Calculated properties

[optB86b-vdW] yttrium oxychloride (I4/mmm, No. 139): conventional cell volume (12 atoms) = 252.7 Å³
[HSE] Ba2 Hf1 O6 Ti1 (Fm3̄m, No. 225): conventional cell volume = 540.4 Å³, number of atoms in the cell = 40, volume per atom = 13.51 Å³
[PET-OMAD-S (machine-learned potential)] Al4 As1 P1 S3 (P6̄m2, No. 187): conventional cell volume = 172.0 Å³, number of formula units Z = 1, volume per atom = 19.12 Å³
[LDA] Nb₂CAs MAX phase (P6₃/mmc, No. 194): conventional cell volume (8 atoms) = 110.3 Å³
[GGA-PBEsol] chalcopyrite CuInSe2 (I-42d): conventional cell volume = 385.1 Å³, number of atoms in the cell = 16, volume per atom = 24.07 Å³
[PET-OMat-S (machine-learned potential)] Ag2 Al2 Ni1 Ru3 (P4/mmm, No. 123): conventional cell volume = 115.6 Å³, number of atoms in the cell = 8
[rMS-RPBEl] Ge2 Si3 (P6₃/mmc, No. 194): conventional cell volume = 183.6 Å³, number of formula units Z = 2
[r²SCAN] Co1 Mg1 Zn2 (I4/mmm, No. 139): conventional cell volume = 110.1 Å³, number of formula units Z = 2
[r²SCAN] Bi2 Cd1 Sr2 (Cmc2₁, No. 36): conventional cell volume (Z = 4) = 714.8 Å³
[r²SCAN] Cs3 In1 O12 S3 (R3c, No. 161): conventional cell volume (hexagonal axes, 114 atoms) = 2078 Å³
[MACE-MPA-0 (machine-learned potential)] H6 Pd1 Sr1 (R3̄m, No. 166): conventional cell volume (hexagonal axes) = 249.4 Å³, number of formula units Z = 3
[GGA-PBEsol] Al2 As1 Ga3 Sb4 (Cm, No. 8): conventional cell volume = 551.9 Å³, number of atoms in the cell = 20, volume per atom = 27.60 Å³